Calculated properties

r2SCAN with HSE06 band edges gives interstitial O (O_i) in Zr3GeO8 (space group I-42m, No. 121) a (0/−2) charge transition level above the VBM of 2.31 eV and a (0/−2) charge transition level below the CBM of 3.41 eV.
HSE06 predicts that Cl on O's site in amorphous GeO2 (mean over sites) (remark: this method failed its lab check; a learned potential made the glass; the carrier often lies away from the defect) has a (+1/0) charge transition level above the VBM of 4.01 eV, a (+1/0) charge transition level below the CBM of 1.21 eV, a (0/−1) charge transition level above the VBM of 3.74 eV, a (0/−1) charge transition level below the CBM of 1.49 eV, a (+1/−1) charge transition level above the VBM of 3.88 eV and a (+1/−1) charge transition level below the CBM of 1.35 eV.
HSE06 predicts that P replacing S (P_S) in rock salt SrS (space group Fm-3m, No. 225) (remark: further charges may be stable) has a (+3/0) charge transition level above the VBM of 0.60 eV, a (+3/0) charge transition level below the CBM of 2.85 eV, a (0/−1) charge transition level above the VBM of 1.60 eV and a (0/−1) charge transition level below the CBM of 1.85 eV.
HSE06 gives Lu on Hf's site next to Sn on Hf's site in monoclinic HfO2 (space group P21/c) a (+1/0) charge transition level above the VBM of 0.27 eV, a (+1/0) charge transition level below the CBM of 5.42 eV, a (0/−1) charge transition level above the VBM of 0.56 eV, a (0/−1) charge transition level below the CBM of 5.12 eV, a (−1/−3) charge transition level above the VBM of 4.74 eV and a (−1/−3) charge transition level below the CBM of 0.94 eV.